crystal, space group, functional, result
Sb2OTe2, C2/m, r²SCAN+rVV10, volume 28 Å³/atom
Rh2PtIn, I-4m2, DFT (r2SCAN), total magnetic moment per atom 0.3 μB per atom